Computed values

Within r²SCAN with HSE06 band edges, Sn incorporated on the In sublattice in chalcopyrite CuInSe₂ (I4̄2d) (in the growth that favours it most) (remark: further charges may be stable) is found to have a formation energy at the VBM for charge state +1 of -0.22 eV and a formation energy at the VBM for charge state 0 of 0.53 eV.
Cr incorporated on the Cu sublattice in SrCuSb (P6₃/mmc) (in the growth that favours it most) was studied in r²SCAN+rVV10 with HSE06 band edges, where its formation energy at the VBM for charge state +1 equals 1.27 eV and its formation energy at the VBM for charge state 0 equals 0.74 eV.
A Cu antisite on the Rh site in delafossite CuRhO₂ (R3̄m) (in the growth that favours it most) was studied in r²SCAN with HSE06 band edges, where its formation energy at the VBM for charge state -1 equals 1.42 eV and its formation energy at the VBM for charge state -2 equals 3.66 eV.
Within r²SCAN with HSE06 band edges, the H interstitial in BiSc(BO₃)₂ (R3̄) (in the growth that favours it most) is found to have a formation energy at the VBM for charge state +1 of -1.30 eV and a formation energy at the VBM for charge state -1 of 5.03 eV.
A Se vacancy in Ag₂SnSe₃ (Imm2) (site 4d at 0 0.17 0.25, in the growth that favours it most) was studied in r²SCAN+rVV10 with HSE06 band edges (remark: further charges may be stable), where its formation energy at the VBM for charge state 0 equals 1.19 eV.
Cl on S's site in 10H-ZnS (P63mc) (site 2b at 1/3 2/3 0.18, in the growth that favours it most) was studied in r²SCAN with HSE06 band edges (remark: further charges may be stable), where its formation energy at the VBM for charge state +1 equals -1.46 eV and its formation energy at the VBM for charge state -1 equals 5.18 eV.
Within r²SCAN with HSE06 band edges, Si incorporated on the Ga sublattice in ordered In₁.₇₅Ga₀.₂₅O₃ (C2/c) (in the growth that favours it most) is found to have a formation energy at the VBM for charge state +1 of -1.73 eV and a formation energy at the VBM for charge state 0 of 0.90 eV.
Within r²SCAN with HSE06 band edges, a Cu antisite on the Sn site in BaCu₂SnS₄ (P3₁21) (in the growth that favours it most) is found to have a formation energy at the VBM for charge state -2 of 2.68 eV and a formation energy at the VBM for charge state -3 of 4.58 eV.
Within r²SCAN with HSE06 band edges, the H interstitial in PdSO₄ (C2/c) (in the growth that favours it most) is found to have a formation energy at the VBM for charge state +1 of -0.18 eV, a formation energy at the VBM for charge state 0 of 1.78 eV and a formation energy at the VBM for charge state -1 of 4.46 eV.
An O vacancy in inverse spinel Mg₂SnO₄ (Imma) (site 8h at 0 0.02 0.24, in the growth that favours it most) was studied in r²SCAN with HSE06 band edges (remark: further charges may be stable), where its formation energy at the VBM for charge state +2 equals -3.01 eV, its formation energy at the VBM for charge state +1 equals -0.56 eV and its formation energy at the VBM for charge state 0 equals 2.26 eV.
C on O's site in KGeO(PO4) (Pna21) (site 4a at 0.11 0.81 0.53, in the growth that favours it most) was studied in r²SCAN with HSE06 band edges, where its formation energy at the VBM for charge state +2 equals -0.17 eV, its formation energy at the VBM for charge state +1 equals 1.84 eV, its formation energy at the VBM for charge state -1 equals 8.44 eV and its formation energy at the VBM for charge state -2 equals 13.38 eV.
Within r²SCAN+rVV10 with HSE06 band edges, F incorporated on the Se sublattice in BiIn₂Se₄ (P4/nnc) (in the growth that favours it most) is found to have a formation energy at the VBM for charge state +1 of -0.19 eV and a formation energy at the VBM for charge state -1 of 2.71 eV.
S vacancy in HgIn4P4S (R3m) (in the growth that favours it most) was studied in r²SCAN+rVV10 with HSE06 band edges, where its formation energy at the VBM for charge state +2 equals 0.28 eV, its formation energy at the VBM for charge state +1 equals 1.03 eV, its formation energy at the VBM for charge state 0 equals 1.03 eV, its formation energy at the VBM for charge state -1 equals 2.63 eV and its formation energy at the VBM for charge state -2 equals 3.77 eV.
Cr incorporated on the Cd sublattice in wurtzite CdTe (P6₃mc) (in the growth that favours it most) was studied in r²SCAN+rVV10 with HSE06 band edges, where its formation energy at the VBM for charge state +2 equals 0.73 eV, its formation energy at the VBM for charge state +1 equals 0.52 eV, its formation energy at the VBM for charge state 0 equals 0.87 eV and its formation energy at the VBM for charge state -1 equals 2.14 eV.
Within r²SCAN with HSE06 band edges, N incorporated on the O sublattice in SrGeO₃ (P1̄) (site 2i at 0.31 0.63 0.67, in the growth that favours it most) is found to have a formation energy at the VBM for charge state +2 of 0.41 eV, a formation energy at the VBM for charge state +1 of 1.10 eV, a formation energy at the VBM for charge state 0 of 2.70 eV and a formation energy at the VBM for charge state -1 of 5.05 eV.
Within r²SCAN with HSE06 band edges, N incorporated on the O sublattice in titanite-type CaAlTaO₅ (site 4e at 0 0.07 0.25, in the growth that favours it most) (remark: further charges may be stable) is found to have a formation energy at the VBM for charge state +3 of -2.52 eV, a formation energy at the VBM for charge state +2 of -1.14 eV, a formation energy at the VBM for charge state +1 of 0.67 eV, a formation energy at the VBM for charge state 0 of 2.41 eV and a formation energy at the VBM for charge state -1 of 4.62 eV.